DFT results

FeSbAs [P2<sub>1</sub>/c, #14] by r2SCAN -> principal component of the electric field gradient at the arsenic site -16.9 ×10²¹ V/m², arsenic electric field gradient (EFG) asymmetry parameter 0.24, magnitude of e²qQ/h at the As site 127 MHz, highest nuclear quadrupole resonance frequency of arsenic 64.1 MHz
Ni<sub>7</sub>GaB<sub>2</sub> [I4/mmm, #139] by r2SCAN -> principal component of the electric field gradient at the gallium site -0.37 ×10²¹ V/m², gallium electric field gradient (EFG) asymmetry parameter 0.00, magnitude of e²qQ/h at the Ga site 1.52 MHz, highest nuclear quadrupole resonance frequency of gallium 0.761 MHz, principal component of the electric field gradient at the boron site 0.17 ×10²¹ V/m², boron electric field gradient (EFG) asymmetry parameter 0.00